Compound	Symmetry	Functional	Result
monoclinic NaGaVO₄	P2/c, no. 13	r2SCAN+U	conventional cell volume (Z = 4) 334.9 Å³
orthorhombic Ag₆Cu	Fmmm, no. 69	PET-OMat-S (machine-learned potential)	conventional cell volume (Z = 4) 474.9 Å³
GeO2	Pbca	r²SCAN	conventional cell volume (Z = 8) 231.8 Å³
tetragonal RhNi₂AgAl₄	P4/mmm, no. 123	TM	cell volume (8 atoms) 104.9 Å³
monoclinic CuGa(SO₄)₂	C2/m, no. 12	HSE06	unit cell volume 325.9 Å³; number of formula units Z 2
rhombohedral Y₃ZrCo₆Al₂	R3m, no. 160	vdW-DF3-opt1	unit cell volume (hexagonal axes, Z = 3) 541.9 Å³
tetragonal Zr₄Nb₄Mo	I4/mmm, no. 139	r²SCAN	unit cell volume (Z = 2) 356.8 Å³
monoclinic Cr₂MnAs₂	C2/m, no. 12	r2SCAN+rVV10	unit cell volume (20 atoms) 321.6 Å³
trigonal Si₂GeSn	P3m1, no. 156	r²SCAN	cell volume V 96.80 Å³; number of formula units Z 1
Nb3N4	I4/mmm	r²SCAN	conventional cell volume 157.5 Å³; number of atoms in the cell 14
trigonal Cs₂AgCrCl₆	P3̄m1, no. 164	r2SCAN+U+rVV10	unit cell volume 276.9 Å³; number of atoms in the cell 10
orthorhombic Y₂ScO₄	Cmc2₁, no. 36	r²SCAN	conventional cell volume (28 atoms) 359.2 Å³
orthorhombic HfNbW₂C₄	Cmmm, no. 65	GGA-PBEsol	cell volume 173.0 Å³; number of formula units Z 2
trigonal Sn₂GeSe₆	P3̄m1, no. 164	r2SCAN+rVV10	volume of the conventional unit cell 227.1 Å³; number of atoms in the cell 9
Ba2Al	C2/m	GGA-PBEsol	conventional cell volume 544.9 Å³; number of formula units Z 4
rhombohedral CuHfNS	R3̄m, no. 166	r²SCAN	unit cell volume (hexagonal axes) 336.2 Å³; number of formula units Z 6